First-principles data

r2SCAN+rVV10 gives interstitial O in MgHg2Se3 (Imm2) a binding energy of one added O atom of 0.92 eV, a volume that one added O atom takes up of 5.2 Å³ and a change of the cell's net moment with one O atom added of 0.00 μB.